DFT results

| Compound | Space group | Method | Frequency of the highest optical mode at Γ in the computed cell [1/cm] |
|---|---|---|---|
| Ca2PAt | R-3m, No. 166 | PBEsol | 269.9 |